AlSi₂Y₆ [Immm] was studied in DFT (r2SCAN), where its bulk modulus equals 62.6 GPa.